Within r²SCAN, Sn$_2$GaO [#160] (remark: without LO-TO splitting) is found to have an ω$_{max}$(Γ) of 392 cm^-1.

Within r²SCAN, TiFeIrAl [#216] (remark: doubtful) is found to have an electron band mass of 0.49 m_e.

Within r²SCAN, La$_2$Ir$_4$GaSi$_3$ [#115] is found to have an a-axis length of 4.206 Å, a cell parameter along the c axis of 10.09 Å, a mass per unit volume of 11.17 g/cm³ and a mean nearest-neighbor separation of 2.594 Å.

Within r²SCAN, B$_2$PAs [#115] (at 12 GPa) is found to have an a-axis length of 3.220 Å, a cell parameter along the c axis of 4.557 Å, a mass per unit volume of 4.482 g/cm³, a mean nearest-neighbor separation of 1.956 Å, a shortest B–X distance (X in the first shell) of 1.939 Å and a largest B–ligand distance in the first coordination shell of 2.006 Å.